Simulation summary

Crystal	Space group	Case	Theory	Remark	Result
Au3SnBi2	Cmcm, #63	-	r²SCAN+rVV10	-	interband ε2 (0.5 eV) 132; interband ε2 (0.75 eV) 66; interband ε2 (1 eV) 38; interband ε2 (1.25 eV) 25; interband ε2 (1.5 eV) 19; interband ε2 (2 eV) 17
La4Si2O7S3	I41/amd, #141	S vacancy (V_S), 4a position with (x, y, z) = (0, 0.75, 0.12)	r²SCAN with HSE06 band edges	further charges may be stable	emission width at 300 K (hole capture at charge +1) 0.50 eV
TiPt2Al	Fm-3m	-	HSE06	-	density of states within about 0.2 eV of the Fermi level 0.596 states/eV per atom; mean Fermi velocity 5.304 10⁵ m/s
(HBr)(Br2)	P-1	-	r²SCAN+rVV10 shifted to the HSE06 gap	-	refractive index at long wavelengths 2.11; electronic permittivity 4.47; refractive index at 589 nm 2.27; birefringence at long wavelengths 1.116; birefringence at 589 nm 1.427; onset of direct absorption at 1 per μm 2.98 eV
Ba7Cu3H17	P31c, #159	-	r²SCAN	-	computed least direct gap 1.91 eV
Sc2NiAl (110) surface	P4/mmm, #123	6.8 Å thin film	r²SCAN	-	mean distance to the nearest neighbour 2.723 Å; distance between the film's outermost nuclei 4.685 Å; shortest distance between two atoms 2.522 Å
MgCoCuO3	Pmn21, #31	-	PET-OMat-S (machine-learned potential)	doubtful: the cell and its end members may not have kept one structure	energy of mixing from MgCu2O3 and MgCo2O3 in the Pmmn structure 42.10 meV/atom
RbSrCrO4	P21/m, #11	-	r²SCAN+U	-	Curie Weiss temperature 2.6 K
Cu2ZnSiSe2S2	C2, #5	electrons as charge carriers	HSE06+SOC	-	Seebeck coefficient at 900 K (doping 1e+18 per cm³) -455 μV/K; Seebeck coefficient at 900 K (doping 1e+19 per cm³) -266 μV/K; Seebeck coefficient at 900 K (doping 1e+20 per cm³) -142 μV/K
chalcopyrite silver aluminum diselenide	-	-	r²SCAN	no self-trapped carrier was found	hole self-trapping energy 0.00 eV
ZnH2CdO2Cl2	P3m1, #156	-	LDA	without LO-TO splitting	highest zone-center phonon 3542 cm-1
Zr2TaPd	P4/mmm	-	r²SCAN	-	states at the Fermi level 0.79 per eV per atom